formula, space group, case, theory, result
ScCeSi, I4/mmm, -, r2SCAN, "abs. cross section per particle volume (small sphere in water, 400–700 nm) 16 μm²/μm³; abs. cross section per particle volume (small sphere in water, 700–1350 nm) 4.9 μm²/μm³"
TlSb, C2/m, -, r2SCAN+rVV10, imaginary part of the interband dielectric function at 3 eV 23; imaginary part of the interband dielectric function at 5 eV 5.0
CuCrHfS4, Imma, at 300 K, r2SCAN, median free path ℓ of the phonons that carry heat 130 nm; median speed of heat-carrying phonons 2.5 km/s; median lifetime of the phonons responsible for heat conduction 50 ps
Ti3W, Fm-3m, -, r2SCAN, minimum Ti–Ti interatomic distance 2.78 Å; minimum Ti–W interatomic distance 2.78 Å